[vdW-DF3-opt2] hexagonal FeGe (P6/mmm): unit cell volume = 84.60 Å³, number of atoms in the cell = 6, volume per atom = 14.10 Å³
[DFT (r2SCAN)] rhombohedral NbSi6C3Ge4 (R3m, No. 160): unit cell volume (hexagonal axes, 42 atoms) = 697.3 Å³, volume per atom = 16.60 Å³
[DFT-PBEsol] Ni2CuAuSe8 (C2/m): cell volume V (24 atoms) = 452.6 Å³
[DFT (r2SCAN)] hexagonal Cr4AlGeC2 (P-6m2, No. 187): conventional cell volume = 90.80 Å³, number of formula units Z = 1
[DFT (r2SCAN)] monoclinic Y2ZnGeO6 (P2_1/c, No. 14): volume of the conventional unit cell (Z = 4) = 523.2 Å³
[DFT-PBE] monoclinic Ba2GdBiO6 (C2/m, No. 12): volume of the conventional unit cell = 331.4 Å³, number of formula units Z = 2
[DFT (r2SCAN)] ThPdAl (P-62m): cell volume V = 192.4 Å³, number of formula units Z = 3
[PET-OMat-S (machine-learned potential)] tetragonal TiTa5Ni2 (P-4m2, No. 115): unit cell volume = 129.7 Å³, number of atoms in the cell = 8
[DFT (r2SCAN)] hexagonal Th2BeAlSi2 (P-6m2, No. 187): unit cell volume (Z = 1) = 123.0 Å³
[r2SCAN+SOC] tetragonal Ta3Nb2Ag (P4/mmm, No. 123): volume of the conventional unit cell = 107.6 Å³, number of atoms in the cell = 6
[MACE-MPA-0 (machine-learned potential)] rhombohedral CuBiO3 (R-3c, No. 167): conventional cell volume (hexagonal axes, 30 atoms) = 429.5 Å³
[r2SCAN+rVV10] orthorhombic ZnInAsSe (Pmn2_1, No. 31): cell volume (8 atoms) = 202.2 Å³, volume per atom = 25.27 Å³